Task: estimate the DFT-PBEsol result for C3Ta2Zr (P-3m1).
Answer: unit cell volume 68.79 Å³ and number of atoms in the cell 6

Q: What does DFT (r2SCAN) give for antiperovskite Ce3AlN (Pm-3m)?
A: The volume of the conventional unit cell (5 atoms) is 119.9 Å³.

Task: estimate the MACE-MPA-0 (machine-learned potential) result for GaNb (Cmcm).
Answer: unit cell volume (8 atoms) 130.8 Å³ and volume per atom 16.35 Å³

Q: What does DFT (LDA) give for monoclinic ClKO3?
A: The unit cell volume (Z = 2) is 155.7 Å³.

Q: What does DFT-PBE give for Al2BiLuO6 (Fm-3m)?
A: The volume of the conventional unit cell is 421.7 Å³, the number of atoms in the cell is 40 and the volume per atom is 10.54 Å³.

Task: estimate the r2SCAN+D3(BJ) result for Ba2O6TaZr (P4/mmm).
Answer: unit cell volume 141.7 Å³, number of atoms in the cell 10 and volume per atom 14.17 Å³

Q: What does DFT (r2SCAN) give for Ba5Pt (Pmma)?
A: The cell volume V (12 atoms) is 620.3 Å³ and the volume per atom is 51.69 Å³.

Q: What does DFT (r2SCAN) give for HfIrMnRh (F-43m)?
A: The unit cell volume (Z = 4) is 252.4 Å³ and the volume per atom is 15.78 Å³.

Task: estimate the MACE-MPA-0 (machine-learned potential) result for Ag3InAl2Se6 (I-42d).
Answer: unit-cell volume 1276 Å³, number of formula units Z 4 and volume per atom 26.59 Å³

Q: What does PET-OMat-S (machine-learned potential) give for Ni3Rh (Pm-3m)?
A: The unit-cell volume (4 atoms) is 46.97 Å³.

Q: What does PET-OMat-S (machine-learned potential) give for P5ScY4 (I4/m)?
A: The cell volume (Z = 2) is 440.8 Å³.

Q: What does revPBE+D3 give for Mg3N4SiSr (I41/a)?
A: The cell volume (144 atoms) is 1765 Å³.